Within r2SCAN meta-GGA, CsLiPdF6 (space group P312) is found to have a distance to the next valence band of 0.01 eV.
Within r2SCAN meta-GGA, Tl2B12H12 (space group Fm-3) is found to have a distance to the next valence band of 0.54 eV.
Within r2SCAN+rVV10, SrSnS3 (space group R-3) is found to have a distance to the next valence band of 0.00 eV.
Ba2La2Ge4O13 (space group C2/c) was studied in r2SCAN meta-GGA, where its distance to the next valence band equals 0.00 eV.
C13H13F3O2 (space group P-1) was studied in r2SCAN+rVV10, where its distance to the next valence band equals 0.02 eV.
K2TlDyI6 (space group R3) was studied in r2SCAN+rVV10, where its distance to the next valence band equals 0.33 eV.
Within r2SCAN+rVV10, Rb2Ag2TiSe4 (space group C222) is found to have a distance to the next valence band of 0.30 eV.
Ac(CN2)F (space group Cmcm) was studied in r2SCAN meta-GGA, where its distance to the next valence band equals 0.38 eV.
Within r2SCAN+rVV10, C6H18N16O6 (space group P-1) is found to have a distance to the next valence band of 0.19 eV.
Within r2SCAN meta-GGA, K2Mg2Si2O7 (space group P-31m) is found to have a distance to the next valence band of 0.00 eV.
Within r2SCAN+rVV10, AgInSnTe4 (space group I-4) is found to have a distance to the next valence band of 0.00 eV.
Within r2SCAN+rVV10, C13H10FNO (space group P21) is found to have a distance to the next valence band of 0.23 eV.
Sr3B6O11(OH)2 (space group P-1) was studied in r2SCAN meta-GGA, where its distance to the next valence band equals 0.00 eV.
Within r2SCAN meta-GGA, SrSnO3 (space group P21/m) is found to have a distance to the next valence band of 0.00 eV.
Cs3AuCl2 (space group Immm) was studied in r2SCAN+rVV10, where its distance to the next valence band equals 1.13 eV.
Within r2SCAN+rVV10, C11H10ClNO2S (space group P-1) is found to have a distance to the next valence band of 0.01 eV.
Within r2SCAN+rVV10, Ca3Te2Se (space group Immm) is found to have a distance to the next valence band of 0.09 eV.
Na2Li2TiS4 (space group I-42m) was studied in r2SCAN meta-GGA, where its distance to the next valence band equals 0.00 eV.
Within r2SCAN meta-GGA, Na2MgSi5O12 (space group P2/c) is found to have a distance to the next valence band of 0.00 eV.
Sb7O5F11 (space group C2) was studied in r2SCAN meta-GGA, where its distance to the next valence band equals 0.01 eV.
Within r2SCAN+rVV10, Pb4SBr6 (space group Cm) is found to have a distance to the next valence band of 0.16 eV.
Within r2SCAN+rVV10, Tm2SiI2 (space group R-3m) is found to have a distance to the next valence band of 0.00 eV.
CsHo3Te5 (space group Pnma) was studied in r2SCAN+rVV10, where its distance to the next valence band equals 0.00 eV.
Within r2SCAN meta-GGA, Sr6CeO8 (space group Fm-3m) is found to have a distance to the next valence band of 0.00 eV.